Calculated properties

r2SCAN+rVV10 run on HfSnTe4 (#36) finished: layer electron affinity = 3.92 eV, layer thickness between outermost nuclei = 7.54 Å, layer spacing in the crystal = 8.20 Å, shortest contact between layers = 3.87 Å
r2SCAN+rVV10 run on V2O5 (Cmcm) finished: layer electron affinity = 6.64 eV, layer thickness between outermost nuclei = 4.26 Å, layer spacing in the crystal = 4.87 Å, shortest contact between layers = 2.85 Å
r2SCAN+rVV10 run on LaNiI (#164) finished: layer electron affinity = 4.47 eV, layer thickness between outermost nuclei = 8.23 Å, layer strain when freed = 0.0 %, layer spacing in the crystal = 11.64 Å, shortest contact between layers = 4.18 Å
r2SCAN+U+rVV10 run on MnHfF6 (#12) finished: layer electron affinity = 2.62 eV, layer net moment = 5 μB per formula unit, layer thickness between outermost nuclei = 2.59 Å, layer spacing in the crystal = 4.10 Å, shortest contact between layers = 2.81 Å
r2SCAN+rVV10 run on LuOAt (#129) finished: layer electron affinity = 2.62 eV, layer thickness between outermost nuclei = 6.06 Å, layer strain when freed = 0.0 %, layer spacing in the crystal = 9.43 Å, shortest contact between layers = 4.35 Å